Calculated properties

Formula	Symmetry	Theory	Result	experiment
In4Bi2SbSe	I-42m	r²SCAN	theoretical density 6.092 g/cm³; average nearest-neighbor distance 2.841 angstrom; a 6.680 angstrom; cell parameter along the c axis 13.17 angstrom; average bond length from Sb to its 4 closest atoms 2.881 angstrom; average bond length from Bi to its 4 closest atoms 2.918 angstrom	-
cubic YHg	#221	r²SCAN	theoretical density 9.45 g/cm³; energy relative to competing phases -50 meV atom⁻¹; cohesive energy (E_coh) 2.88 eV/atom; density of states at the Fermi level 0.67 per eV per atom	-
tetragonal CaCo₄P₂	#136	r²SCAN	theoretical density 6.34 g/cm³	-
rock-salt USb	-	GGA-PBEsol	theoretical density 10.57 g/cm³; average nearest-neighbor distance 3.046 angstrom; a 6.091 angstrom; mean distance d_avg of the 6 nearest atoms from the Sb site 3.046 angstrom	density 9.98 g/cm³ (NaCl type), a = 6.191 Å (NaCl type)